Calculated properties

Q: What does r2SCAN+rVV10 with HSE06 band edges give for a Bi monovacancy (V_Bi) in Bi3InTe6 (R3m) (3a site at x = 0, y = 0, z = 0.1, growth conditions giving the lowest defect formation energy) (remark: further charges may be stable)?
A: The defect formation energy with E_F halfway between the VBM and CBM is 1.15 eV.